{"compound": "WN", "space_group": "Pm-3m", "method": "DFT (r2SCAN)", "net magnetic moment [μB per formula unit]": 0.00}